| Compound | Space group | System | Functional | Result |
|---|---|---|---|---|
| Al2InMgSr | Imm2 | - | SevenNet-l3i5 (machine-learned potential) | compression modulus 42 GPa |
| HfNb2N | P4/nmm | - | r2SCAN | lattice parameter along the a axis 3.276 Å; lattice parameter c 11.24 Å; calculated density 10.41 g/cc; ⟨d_NN⟩ 2.329 Å |
| AuOF | R-3 | interstitial H | r²SCAN with HSE06 band edges | no-phonon line energy for hole trapping by the defect in charge state 0 1.75 eV; reorganization energy for hole capture by the q = 0 defect 0.63 eV; E_em (radiative h⁺ capture, initial charge 0) 1.12 eV; FWHM at 300 K of the luminescence from hole capture by a centre of charge 0 0.47 eV |
| Sc3Ni2Zn | P4/mmm | - | r2SCAN | G-modulus 49.2 GPa; elastic modulus 127 GPa; Poisson ratio (ν) 0.29; calculated density 5.32 g/cc; hydrostatic bulk modulus 102 GPa; universal anisotropy 0.03 |
| Pd4Cu3Sb | Pmma | - | r2SCAN | ħω_p 4.47 eV; rms Fermi velocity ⟨v_F²⟩^(1/2) 5.84 ×10⁵ m/s; ρ·λ 15.3 ×10⁻¹⁶ Ω m²; minimum plasma frequency 4.17 eV; ħω_p (max) 4.88 eV; ρ_0λ along the best axis 12.5 ×10⁻¹⁶ Ω m² |
| AsKSe2 | Cc | - | B3LYP | ΔH_f -0.72 eV atom⁻¹ |
| C6Mo2Si3Ta | P3m1 | - | PET-OMat-S (machine-learned potential) | compression modulus 198 GPa |
| Ba3O7Ti2 | Fmm2 | C_{O}, at (0.24, 0.09, 0.27) on a 16e lattice site | HSE06 | trap level E_t − E_v (-1/-2) 2.76 eV; trap depth E_c − E_t (-1/-2) 1.11 eV |
| TaB | Cmcm | (110) surface, ending in B over B and, on the other side, ending in Ta over Ta | r2SCAN | surface energy averaged over both terminations 4.12 J/m²; tensile surface stress averaged over both faces and all in-plane directions 3.1 N/m |
| Ag3SnTe3 | R-3 | - | r²SCAN+rVV10 | average volume per atom 30.6 Å³/atom |
| SrLaAgCu | F-43m | - | r2SCAN | average volume per atom 26.7 Å³/atom |
| C19H19FeN | P21 | - | r²SCAN+rVV10 | average electron effective mass 12.00 m_e |
| MoO5Y2 | Pnma | T = 300 K | r²SCAN+U | frequency at which the normalised accumulated lattice thermal conductivity for 100 nm crystallites reaches 50% 97 cm-1; frequency at which the normalised accumulated lattice thermal conductivity for 100 nm crystallites reaches 90% 226 cm-1 |
| N2Sr6Te3 | I4/mmm | conduction electrons | HSE06 + spin-orbit coupling | largest ratio of power factor to scattering time at 300 K 6.3 ×10¹⁰ W/(m K² s); largest ratio of power factor to scattering time at 600 K 15 ×10¹⁰ W/(m K² s); largest ratio of power factor to scattering time at 900 K 23 ×10¹⁰ W/(m K² s) |
| FeRhTi2 | P4/mmm | - | r2SCAN | reflectivity for light of wavelength 450 nm 48 %; reflectivity for light of wavelength 550 nm 50 %; reflectivity for light of wavelength 633 nm 54 %; reflectivity for light of wavelength 650 nm 55 % |
| Hf2Ge | I4/mcm | (111) surface | r²SCAN+rVV10 | E_vac − E_F 3.96 eV |